GaInLi2O4 [P-3m1, trigonal] by MACE-MPA-0 (machine-learned potential) => conventional cell volume 101.1 Å³, number of formula units Z 1
MgO by rVV10 => unit-cell volume 76.91 Å³, number of atoms in the cell 8
CBr4 [Cmc21] by r²SCAN+D3(BJ) => cell volume 618.6 Å³, number of formula units Z 4, volume per atom 30.93 Å³
CuPt6Ni8 [P-1, triclinic] by r²SCAN => volume of the conventional unit cell (15 atoms) 190.8 Å³
Mo3WS7Te [Pm, monoclinic] by GFN1-xTB (tight binding) (remark: doubtful: it relaxed to a cell whose proportions differ from the given one's by over 8%) => volume of the unit cell 214.4 Å³, number of atoms in the cell 12, volume per atom 17.87 Å³
Pb2SiC [Cm, monoclinic] by r²SCAN => unit-cell volume (16 atoms) 348.7 Å³, volume per atom 21.79 Å³
Co3Ho2Ge5 [C2/c, monoclinic] by r²SCAN => unit-cell volume 635.2 Å³, number of formula units Z 4, volume per atom 15.88 Å³
GaZn2AgO4 [Aem2, orthorhombic] by SevenNet-0 (machine-learned potential) => volume of the unit cell (32 atoms) 424.2 Å³, volume per atom 13.26 Å³
Ti3Fe2O8 [P43212, tetragonal] by r²SCAN+U => unit-cell volume (Z = 4) 607.9 Å³, volume per atom 11.69 Å³
Pt7Li [Fm-3m, cubic] by r²SCAN => conventional cell volume 473.6 Å³, number of formula units Z 4, volume per atom 14.80 Å³
GdScO3 [Imma] by r²SCAN => unit-cell volume 253.6 Å³, number of formula units Z 4, volume per atom 12.68 Å³
RuScAu2O6 [Pn-3, cubic] by r²SCAN => cell volume V 460.0 Å³, number of formula units Z 4
Zn3HgMg2Te6 [P3m1, trigonal] by LDA => unit cell volume 364.6 Å³, number of formula units Z 1
HfSrI2 [P-3m1, trigonal] by PBEsol => unit cell volume (Z = 1) 111.8 Å³, volume per atom 27.95 Å³
GeBi4Te7 [P-3m1] by GFN1-xTB (tight binding) => unit-cell volume 346.3 Å³, number of atoms in the cell 12
Ag3F4 [R-3m] by r²SCAN+rVV10 => conventional cell volume (hexagonal axes) 300.9 Å³, number of formula units Z 3